Calculated properties

formula; space group; theory; result
Cs4Na2SbP; P-6m2; PBEsol+D3(BJ); "unit-cell volume 296.2 Å³; number of formula units Z 1"
C12H18; R-3; r2SCAN+rVV10; "unit cell volume (hexagonal axes) 684.0 Å³; number of atoms in the cell 90"
Cd4P2I3; Pbca; rVV10; unit cell volume (Z = 8) 2167 Å³
Ag2BrCl; P4/mmm; optB88-vdW; volume of the unit cell (4 atoms) 94.11 Å³